Computed values

Crystal	Symmetry	Functional	Result
Cd2Zn2TeSe3	Fmm2	LDA	unit cell volume (32 atoms) 828.7 Å³
ordered Hf0.25Zr0.25Ti0.5O2	Cmm2, no. 35	MACE-MPA-0+D3(BJ) (machine-learned potential)	unit cell volume 279.3 Å³; number of atoms in the cell 24
AuRhV	I4mm, no. 107	N12	unit cell volume 88.65 Å³; number of formula units Z 2; volume per atom 14.77 Å³
ordered Sr0.5Ca0.5La2InN	I4/mmm, no. 139	HSE06	unit cell volume 537.8 Å³; number of atoms in the cell 20